With r2SCAN+rVV10, for the best-conducting or the mean polarisation, we obtain for Nb₅Ta₆ (C2/m) (remark: above a zero of ε1 at 2.12 eV that is too damped to count) a lowest plasmon excitation energy (polarization-averaged or polarized along the best-conducting direction) of 21.75 eV.
Calculations on ZrN (P6₃/mmc) (wavelength: 633, thickness: 10) with PBEsol, for the best-conducting or the mean polarisation (remark: above a zero of ε1 at 2.56 eV that is too damped to count) yield a lowest plasmon excitation energy (polarization-averaged or polarized along the best-conducting direction) of 13.75 eV.
With r2SCAN+rVV10, for the best-conducting or the mean polarisation, we obtain for Co₇Fe₃ (C2/m) (remark: above a zero of ε1 at 2.48 eV that is too damped to count) a lowest plasmon excitation energy (polarization-averaged or polarized along the best-conducting direction) of 8.85 eV.